formula, space group, system, theory, remark, result
Ag2Zr3OF12, #166, -, HSE06, -, theoretical minimum direct band gap 5.18 eV; theoretical band-gap energy (incl. SOC) 5.04 eV
Pb4SSeTe2, #139, -, GFN1-xTB (tight binding), -, cell volume per atom 27 Å^3/atom
Na2Ga2GeO6, C2/m, Ge vacancy, r2SCAN with HSE06 band edges, further charges may be stable, "zero-phonon line (ZPL) for electron capture at q = +1 3.74 eV; avg. phonon energy (e⁻ capture at q = +1) 77 meV; E_em (radiative e⁻ capture, initial charge +1) 2.65 eV"
PbAm2Si2S8, #9, -, r2SCAN, -, V_zz(Pb) 17.3 ×10²¹ V/m²; electric field gradient asymmetry η at the lead nucleus 0.57
trigonal MgCl2(0001)/orthorhombic HfGeTe4(010) interface, -, -, r2SCAN+rVV10, -, work of separation (WoS) 0.118 J/m2; minimum distance across the interface d_min 3.49 Å; interfacial dipole energy -0.0250 eV
HgMgTe (Hg fraction 0.371), #216, substitutionally disordered alloy, r2SCAN+rVV10, -, avg. NN spacing (Hg–Te) 2.83 Å; avg. NN spacing (Mg–Te) 2.78 Å
Ga2Al3P5, #119, -, r2SCAN, -, min. optical phonon freq. at Γ (imag. as negative) 93.82 cm-1
Mg4ZnO5, #12, vacancy on the Zn sublattice, HSE06, -, (−/2−) double acceptor level above the valence band 0.74 eV; (−/2−) double acceptor level below the conduction band 4.66 eV
amorphous Fe49Co31B20, -, -, r2SCAN, a learned potential made the glass, harmonic vibrational heat capacity per unit mass at 500 K 0.493 kJ/(kg K); harmonic vibrational heat capacity per unit mass at 600 K 0.502 kJ/(kg K)
K2EuSi4O10, #2, -, r2SCAN+U, -, average europium spin moment with its induced spin polarisation included 6.99 Bohr magnetons
BaSr3Pd8, R3m, -, r2SCAN, -, resistivity–mean free path product along the worst axis 38.7 ×10⁻¹⁶ Ω m²
Sr4BiAsO, #107, -, r2SCAN+rVV10 and r2SCAN, -, average energy of the polar longitudinal-optic modes 23 meV
ThCo2Sn2, P4/nmm, 119Sn Mössbauer spectrum, r2SCAN, -, mean isomer shift δ with respect to CaSnO3 or SnO2 1.65 mm/s
NiPtO4, #164, "ε = -3% along [0001], all other strain components zero", TM, doubtful: the gap is so narrow that the bands may be inverted, effective mass of electrons 1.12 mₑ
Pd8Sb2As, #12, -, r2SCAN, -, real part of the dielectric function at 633 nm -3.8; imaginary part of the relative permittivity at 633 nm 16
PtAuGa4, #123, -, r2SCAN, -, N(E_F) including spin-orbit coupling 0.35 per eV per atom
Cu2MnGaSe4, I-4, -, r2SCAN, -, magnetization 0.26 T; spin polarisation P(E_F) 100 %
SrS3(100) surface, #41, "S-terminated, with SrS beneath, from the bulk band edges", r2SCAN+rVV10, -, VBM depth below vacuum 4.5 eV
Hg2Ni3O8, #12, -, r2SCAN+U+rVV10, -, D_calc 8.19 g/cm^3; decomposition energy (negative if stable) 92 meV/atom
Mn2O(PO4), #58, -, HSE06, -, theoretical minimum direct band gap 1.78 eV
La2PtAl6Ge4, #166, -, "r2SCAN, for the best-conducting or the mean polarisation", above a zero of ε1 at 0.84 eV that is too damped to count, ħω_p of the lowest plasmon (most conductive polarisation or polarisation average) 14.91 eV
RbCuO, #139, p-type transport, r2SCAN + spin-orbit coupling, "The undoped crystal's own electrons and holes change the coefficient by 10 μV/K or more up to 10¹⁸ per cm³ at 900 K, and the second set's often at heavier doping and lower temperature too. Those values hang on the gap, and on giving electrons and holes the same relaxation time. r2SCAN usually makes a gap too narrow; The holes are so heavy that they may hop rather than move in bands, which the calculation assumes", "Seebeck coefficient (1e+18 cm⁻³ doping, 600 K) 762 μV/K; Seebeck coefficient (1e+19 cm⁻³ doping, 600 K) 564 μV/K; Seebeck coefficient (1e+20 cm⁻³ doping, 600 K) 365 μV/K; Seebeck coefficient (1e+21 cm⁻³ doping, 600 K) 156 μV/K"
amorphous Si2N2O, -, Au on Si's site, HSE06, this method failed its lab check in oxides; a learned potential made the glass; the carrier often lies away from the defect, "std. dev. of the 0/-1 charge transition level (above VBM, over sites) 0.46 eV"
Sr6N2Po3, I4/mmm, -, r2SCAN+rVV10, -, electron density-of-states effective mass 0.27 mₑ; effective density of states at the conduction band edge at 300 K 3.6e+18 cm⁻³; ΔE to next CB 0.27 eV; effective mass of a hole (m*_h) 1.1 mₑ; hole density-of-states effective mass 4.1 mₑ; N_v at 300 K 2.1e+20 cm⁻³